DFT results

Calculations on VAgAu2 in P4/mmm with r²SCAN yield a states at Fermi level with spin-orbit coupling of 0.42 per eV per atom.

Calculations on BaInAlTe4 in P4/nbm with r2SCAN+rVV10 shifted to the HSE06 gap yield a calculated onset above band gap of 0.37 eV, an onset of direct absorption at 10 per μm of 2.66 eV, a direct absorption at 589 nm of 1.2 per μm and an efficiency of an ideal solar cell 0.5 μm thick by direct absorption of 17.5 %.

With HSE06, we obtain for monoclinic Y2Te3 in P2_1/m a calculated least direct gap of 1.38 eV, a calculated band gap with spin-orbit coupling of 1.12 eV and a calculated least direct gap with spin-orbit coupling of 1.12 eV.

With r2SCAN+rVV10, we obtain for monoclinic ZrSe2S in P2_1/m a mean phonon frequency (Zr) of 180 cm-1, a mean phonon frequency (Se) of 142 cm-1 and a mean phonon frequency (S) of 259 cm-1.

With PBEsol, we obtain for Ti2PdPtGe2 in P-4m2 a highest zone-centre vibration of the computed cell of 286.4 cm⁻¹ and an energy of mixing from TiPtGe and TiPdGe in the F-43m structure of 0.894 meV/atom.

Calculations on C4H13NO6P2Zn in P-1 with r2SCAN+rVV10 shifted to the HSE06 gap yield a refractive index at 589 nm (at 41° from b) of 1.59, a refractive index at 589 nm (at 45° from a) of 1.61 and a refractive index at 589 nm (at 35° from c) of 1.61.

Calculations on an orthorhombic RbLiBr2(001) slab in Immm (7.7 Å slab) with PBEsol+D3(BJ) yield a surface electron affinity of 2.30 eV.

With r2SCAN+rVV10, we obtain for monoclinic TiNbSe4 in C2/m a bulk modulus of 41 GPa.

With PBEsol, we obtain for orthorhombic HfZr4 in Immm ((010)-plane biaxial strain: +1%) (remark: without LO-TO splitting) a highest zone-center phonon frequency of 169 cm-1.

Calculations on tetragonal Mg2Rh5SnSi2 in P4/mbm with r²SCAN yield a width of hyperbolic range of 0.00 eV and a mean interband ε2 from 800 to 2500 nm of 34.

With r2SCAN+U, we obtain for monoclinic Ca2CrSbO6 in P2_1/c (T = 300 K) a frequency below which heat is carried in 100 nm grains (50%) of 99 cm-1 and a frequency below which heat is carried in 100 nm grains (90%) of 281 cm-1.

Calculations on tetragonal BaCaNi2Si2 in P4mm with HSE06 yield a calculated band gap of 0.00 eV.

With HSE06, we obtain for tetragonal Hf2Ni2AlAs in I-42d (remark: doubtful) a mean electron effective mass of 0.46 m_e.

With r²SCAN, we obtain for tetragonal RaMgGe in P4/nmm a field gradient Vzz (Ge) of 2.78 ×10²¹ V/m², a field gradient's asymmetry (Ge) of 0.00, a quadrupole coupling size (Ge) of 13.2 MHz and a highest NQR line (Ge) of 2.19 MHz.

With r2SCAN with HSE06 band edges, we obtain for a germanium vacancy (V_Ge) in tetragonal Ca2Mg2GeSi in P4mm (at the defect's most favorable μ limit) (remark: further charges may be stable) a formation energy with Fermi level in mid gap of 1.31 eV.

With r2SCAN shifted to the HSE06 gap, we obtain for monoclinic Zn3GeF8 in Cm an onset of direct absorption at 1 per μm of 6.15 eV, a calculated onset above band gap of 0.62 eV, an onset of direct absorption at 10 per μm of 6.22 eV, a direct absorption at 589 nm of 0.00 per μm and an efficiency of an ideal solar cell 0.5 μm thick by direct absorption of 0.0 %.

With r2SCAN+U, we obtain for monoclinic Rb2Mn3O4 in C2/c an elastic constant (C46) of 6.4 GPa.

With PBEsol, we obtain for cubic Mg4P6As12S in I-43m a lowest optical phonon at the zone centre (negative if imaginary) of -59.84 cm⁻¹.

Calculations on rhombohedral Pt3Cd2Ga in R-3m with r²SCAN yield a field gradient Vzz (Cd) of -5.38 ×10²¹ V/m², a field gradient's asymmetry (Cd) of 0.00, a field gradient Vzz (Ga) of -12.5 ×10²¹ V/m², a field gradient's asymmetry (Ga) of 0.00, a quadrupole coupling size (Ga) of 51.8 MHz and a highest NQR line (Ga) of 25.9 MHz.

Calculations on Ti3Co2Ga in P4/mmm with r²SCAN yield a colour CIELAB (L*) of 76, a colour CIELAB (a*) of -1, a colour CIELAB (b*) of -1 and a colour CIELAB (C*) of 2.

Calculations on Ag3FeF8 in P1 with r2SCAN+U yield a mean electron effective mass of 2.10 m_e.

With r²SCAN, we obtain for PbHf2O6 in Pbcn an electron self-trapping energy of 0.51 eV, a depth of the self-trapped electron's level of 1.47 eV and a self-trapping energy of an electron on a metal or metalloid of 0.51 eV.

Calculations on CaLu2O4 in Cmcm with PBE0, of the electrons alone, at long wavelengths yield a birefringence of 0.081 and a refractive index of 1.921.

Calculations on Mn6FeRu in Cmmm with r²SCAN yield a volume of 13.6 Å³/atom.

Calculations on tetragonal Be4Te3Se in P-4m2 with r²SCAN yield a gap slope with pressure of -37.6 meV/GPa, a calculated gap slope with log volume of 2.38 eV, a calculated least direct gap slope with log volume of 2.38 eV and a hydrostatic bulk modulus of 63.4 GPa.

Calculations on a two-dimensional crystal of rhombohedral CdI2 in R-3m (3L) with r2SCAN+D3(BJ) yield a cleavage energy of 0.20 J/m2.

Calculations on orthorhombic W2InGaO8 in Imm2 (at a pressure of 3 GPa) with PBEsol (remark: without LO-TO splitting) yield a highest zone-center phonon frequency of 777 cm-1.

With r2SCAN+U, we obtain for MnPdAsO6 in C2/c a nearest neighbours (As–O) of 1.80 Å, a nearest neighbours (Mn–O) of 1.96 Å and a nearest neighbours (Pd–O) of 1.97 Å.

Calculations on hydrogen at an interstitial site (H_i) in orthorhombic Cu2CdSnSe2S2 in Fmm2 with HSE06 yield a transition level above valence band (+1/0) of 0.86 eV and a transition level below conduction band (+1/0) of 0.00 eV.

With HSE06, we obtain for the titanium–strontium complex (Ti_Hf–Sr_Hf) in ferroelectric orthorhombic HfO2 a net spin moment (charge -2) of 0 μB, a net spin moment (charge -3) of 1 μB and a net spin moment (charge -4) of 2 μB.

With r²SCAN, we obtain for orthorhombic Rb2Np2O7 in Imma a net magnetic moment of 0.00 μB/atom.

Calculations on orthorhombic KBe2PH2 in Cmcm with r²SCAN yield an energy above hull of 0.0 meV/atom, a cohesive energy of 3.18 eV/atom and a density of 1.66 g/cm³.